DFT results

Fe2Ni5V (space group Fmm2, orthorhombic) | r²SCAN | volume: 11.2 Å³/atom
Pt2SnSe6 (space group C2/m), at 600 K | r²SCAN+rVV10 | median speed (heat carriers along the best direction): 2.1 km/s | median lifetime (heat carriers along the best direction): 15 ps
C9H5CrNO4 (space group P21/c, monoclinic), Cl_O center, 4e (0.45, 0.62, 0.05) | r²SCAN+rVV10 with HSE06 band edges | zero phonon line (electron capture at charge +1): 1.93 eV | relaxation energy (electron capture at charge +1): 0.64 eV | mean phonon energy (electron capture at charge +1): 67 meV | classical barrier to nonradiative capture (electron capture at charge +1): 0.64 eV | emission peak if radiative (electron capture at charge +1): 1.29 eV | emission width at 300 K (electron capture at charge +1): 0.53 eV
Ga2Sn4Sr (space group Cmmm, orthorhombic) | r²SCAN | mean Bader charge (Sr): 1.37 e | mean Bader charge (Ga): -0.59 e | mean Bader charge (Sn): -0.05 e
C2GeTi3 MAX phase | HSE06+D3 | net moment: 0.00 μB/atom
BeIr2Mn (space group Fm-3m, cubic) | r²SCAN | largest atomic moment: 3.25 μB | magnetisation: 0.00 T | size of the spin polarisation at Fermi level: 0.00 % | lead of parallel spins over the best other order: -98 meV per magnetic atom
IrMgRhS4 (space group Imma, orthorhombic) | HSE06 | calculated least direct gap: 1.58 eV | calculated band gap with spin-orbit coupling: 1.54 eV
AsS3Si2Y6 (space group C2/m, monoclinic) | r²SCAN | electrons per atom (filled shells, Y 4d): 2.0 | electrons per atom (filled shells, Si 3p): 3.2 | band centre from the Fermi level (filled shells, Si 3p): -1.67 eV | electrons per atom (filled shells, As 4s): 1.5 | band centre from the Fermi level (filled shells, As 4s): -11.11 eV | electrons per atom (filled shells, As 4p): 3.9
InMn2Ni9 (space group P4/mmm, tetragonal) | r²SCAN | shear modulus: 87.1 GPa | Young's modulus: 225 GPa | Poisson ratio: 0.29 | density: 8.94 g/cm³ | hydrostatic bulk modulus: 181 GPa | universal anisotropy index: 1.1
Ti6NbMo2 (space group P-3m1) | r²SCAN | nearest neighbours (Ti–Mo): 2.45 Å | nearest neighbours (Ti–Nb): 2.56 Å
β-B4O7Sn | r²SCAN (remark: without LO-TO splitting) | top optical phonon: 1335 cm-1
La2O2Te (space group I4/mmm, tetragonal), based on the r2SCAN crystal structure | TASK | calculated least direct gap: 3.33 eV
α-I2Zr | r²SCAN+SOC (remark: The undoped crystal's own electrons and holes change the coefficient by 10 μV/K or more up to 10¹⁸ per cm³ at 300 K, up to 10²⁰ at 600 K and up to 10²⁰ at 900 K, and the second set's often at heavier doping and lower temperature too. Those values, of which some even have their sign reversed, hang on the gap, and on giving electrons and holes the same relaxation time. r2SCAN usually makes a gap too narrow) | undoped Seebeck coefficient (best conducting, 300 K): -355 μV/K | undoped Seebeck coefficient (best conducting, 600 K): -258 μV/K | undoped Seebeck coefficient (best conducting, 900 K): -193 μV/K | undoped Seebeck coefficient (second, 300 K): 243 μV/K | undoped Seebeck coefficient (second, 600 K): 173 μV/K | undoped Seebeck coefficient (second, 900 K): 135 μV/K
AlCdSbTe (space group R3m, rhombohedral) | HSE06+D3 | calculated band gap: 2.01 eV
bixbyite O3Y2, Zr_Y-v_Y complex | PBE0 (remark: the host may rearrange around Zr_Y–v_Y(+1)) | transition level above valence band (+1/-2): 1.93 eV
CaMg30O32Ti (space group P4/mmm, tetragonal) | r²SCAN+U | volume: 9.5 Å³/atom
cubic antiperovskite Ca3GeO (space group Pm-3m), N on Ge's site, in the growth that favours it most | r²SCAN with HSE06 band edges | formation energy with Fermi level in mid gap: 2.88 eV
Li2Pb2Te3 (space group R-3m, rhombohedral) | r²SCAN+rVV10 | volume: 29.5 Å³/atom
Ca2In2O5 (space group Ima2, orthorhombic), electrons as charge carriers | r²SCAN+SOC | Seebeck coefficient at 600 K (doping 1e+18 per cm³): -453 μV/K | Seebeck coefficient at 600 K (doping 1e+19 per cm³): -259 μV/K | Seebeck coefficient at 600 K (doping 1e+20 per cm³): -98 μV/K
zinc-blende AsIn (space group F-43m, cubic) | r²SCAN+rVV10 | nearest neighbours (In–As): 2.63 Å
CoGeTh (space group Pnma, orthorhombic) | r²SCAN | shear modulus: 58 GPa | Young's modulus: 144 GPa
CoNi3 (space group I4/mmm, tetragonal) | r²SCAN | energy of formation: 0.01 eV/atom
Ga2S5Sr2 (space group Pbca, orthorhombic) | r²SCAN | elastic constant (C44): 21.5 GPa | elastic constant (C55): 36.3 GPa | elastic constant (C66): 22.4 GPa
TlV4O10 (space group P-1) | r²SCAN+U shifted to the HSE06 gap | refractive index at long wavelengths: 2.35 | electronic permittivity: 5.52 | refractive index at 589 nm: 2.44 | birefringence at long wavelengths: 0.126 | birefringence at 589 nm: 1.228 | onset of direct absorption at 1 per μm: 1.78 eV
BaGa2MgSn2 (space group P-3m1, trigonal) | r²SCAN | calculated band gap with spin-orbit coupling: 0.00 eV
Ag2GeTe4Zn (space group I-42m, tetragonal) | PET-MAD-S 1.6 (machine-learned potential) | lowest optical phonon at the zone centre (negative if imaginary): 43.78 cm⁻¹ | mean lattice thermal conductivity at 300 K: 2.093 W/(m K) | lattice thermal conductivity across the c axis at 300 K: 2.234 W/(m K) | lattice thermal conductivity along the c axis at 300 K: 1.813 W/(m K) | mean lattice thermal conductivity at 300 K with a single isotope of each element: 2.115 W/(m K)
C10H6Tl2F4N4 (space group C2/m, monoclinic), under 3 GPa pressure | r²SCAN+D3(BJ) (remark: without LO-TO splitting) | top optical phonon: 3291 cm-1
CoGeNiSi3 (space group R3m, rhombohedral) | vdW-DF-C09 | energy of formation: -0.38 eV/atom
AsOYZn (space group P4/nmm, tetragonal), N_O center | r²SCAN with HSE06 band edges | transition level above valence band (0/-1): 0.01 eV | transition level below conduction band (0/-1): 1.79 eV
GeO6SrTe (space group P312, trigonal) | HSE06 | electronic permittivity: 3.12 | refractive index: 1.77 | birefringence: 0.149 | reflectance below the gap: 0.077 | electronic polarisability: 12.0 Å³ per formula unit
Hf3Ru2Ta (space group P4/mmm, tetragonal) | r²SCAN | energy of formation: -0.53 eV/atom
CeN2Zn (space group R-3m, rhombohedral) | r²SCAN shifted to the HSE06 gap | calculated onset above band gap: 0.39 eV | onset of direct absorption at 10 per μm: 3.02 eV | direct absorption at 589 nm: 0.00 per μm | efficiency of an ideal solar cell 0.5 μm thick by direct absorption: 5.1 %